First-principles data

BaY2Se4 [Pnma] / DD-RSH-CAM with spin-orbit coupling / computed difference between the lowest direct and fundamental band gaps (E_dir − E_g) in DD-RSH-CAM 0.00 eV
Sr2ZnGa [P2_1/m] / r2SCAN meta-GGA / E_form -0.34 eV per atom
GaBrI2 [C2/m], at p = 1.5 GPa / HISS+SOC / computed minimum direct band gap 3.523 eV
Sr3Mg2 [P4/mmm] / r2SCAN meta-GGA / elastic tensor component C11 26.4 GPa / elastic tensor component C12 13.6 GPa / elastic tensor component C13 13.3 GPa / elastic tensor component C33 25.5 GPa / elastic tensor component C44 15.5 GPa / elastic tensor component C66 16.5 GPa
monolayer antimonene in contact with RuO2(110) / r2SCAN+rVV10 with HSE06 band edges (remark: the sheet didn't stay whole; this method failed a lab check: a barrier's change between two contacts, against spectra) / electron Schottky barrier 1.07 eV / hole Schottky barrier 0.404 eV
ordered HgSe0.5Te0.5 [P3m1], uniaxially strained by +0.75% along [1-100] / r2SCAN meta-GGA / strain averaged over the two transverse directions -0.286 %
NdOs4B4 [P4_2/n] / r2SCAN meta-GGA / Drude plasma energy ħΩ_p 2.04 eV / r.m.s. Fermi speed 1.64 ×10⁵ m/s / product of resistivity and mean free path 21.1 ×10⁻¹⁶ Ω m² / lowest plasma frequency ω_p 2.01 eV / Drude plasma energy (maximum over directions) 2.10 eV / resistivity–mean free path product along the best axis 19.5 ×10⁻¹⁶ Ω m²
Cu3(PO4)2 [P-1] / r2SCAN meta-GGA / elastic tensor component C11 172 GPa / elastic tensor component C12 53.7 GPa / elastic tensor component C13 63.5 GPa / elastic tensor component C22 114 GPa / elastic tensor component C23 53.9 GPa / elastic tensor component C33 204 GPa
columbite CoNb2O6, at a temperature of 300 K / r2SCAN+U / 50% quantile of the κ_L-weighted phonon frequency distribution for a 100 nm grain size 85 cm^-1 / 90% quantile of the κ_L-weighted phonon frequency distribution for a 100 nm grain size 236 cm^-1
ZrAuZn4 [P6/mmm] / r2SCAN meta-GGA / λ at the reflectance dip 440 nm / R_min at the reflectivity dip 39 %
Li7Ge2 [Cmmm], conduction-band electrons / r2SCAN + SOC (remark: The undoped crystal's own electrons and holes change the coefficient by 10 μV/K or more up to 10²¹ per cm³ at 300 K, up to 10²¹ at 600 K and up to 10²¹ at 900 K, and the second set's often at heavier doping and lower temperature too. Those values hang on the overlap, and on giving electrons and holes the same relaxation time. r2SCAN can close a real gap. HSE06 gives these bands no gap) / absolute Seebeck coefficient S(T = 900 K) at doping level N = 1e+18 cm⁻³ -11 μV K⁻¹ / absolute Seebeck coefficient S(T = 900 K) at doping level N = 1e+19 cm⁻³ -11 μV K⁻¹ / absolute Seebeck coefficient S(T = 900 K) at doping level N = 1e+20 cm⁻³ -10 μV K⁻¹ / absolute Seebeck coefficient S(T = 900 K) at doping level N = 1e+21 cm⁻³ -6 μV K⁻¹
CoNiB(113) surface [Fmmm] / r2SCAN meta-GGA (remark: on (113), next to Co and Ni) / r2SCAN energy of NH3 fragments coadsorbed on neighboring sites -1.23 eV
melt-quenched amorphous As27S73 / r2SCAN+rVV10 (remark: a learned potential made the glass; its conductivities tend to be high) / Cahill-Pohl minimum thermal conductivity at 300 K 0.33 W/m-K / high-temperature k_min from the Cahill model 0.34 W/m-K / P-wave velocity V_P 2.58 km s⁻¹ / transverse elastic wave velocity 1.38 km s⁻¹
BaAuGa [P2_13] / r2SCAN meta-GGA / Fermi-level density of states 0.23 per eV per atom
Co2RhPd [P4/mmm] / r2SCAN meta-GGA / Co 3d PDOS at E_F (states/eV/Co atom) 0.85 / Rh 4d PDOS at E_F (states/eV/Rh atom) 0.51 / Pd 4d PDOS at E_F (states/eV/Pd atom) 0.35
Cd3SeS2 [Cmc2_1], temperature: 600, bands: hse06, carriers: electrons, doping: 19 / AMSET without the carriers' screening of phonons (r2SCAN's bands fitted to HSE06's, with spin-orbit coupling) / μ_n at 600 K from AMSET 98 cm² V⁻¹ s⁻¹ / AMSET electron mobility along the second-best axis at 600 K 95 cm² V⁻¹ s⁻¹ / fraction of electron scattering due to polar phonons in the pure crystal at 600 K 95 % / 1/τ_POP (electrons, pure crystal, 600 K) 101.1 per ps / μ_e (n = 10¹⁹ cm⁻³, 600 K, AMSET) 77 cm² V⁻¹ s⁻¹ / electrical conductivity at an electron concentration of 10¹⁹ cm⁻³ and 600 K (AMSET) 123 S/cm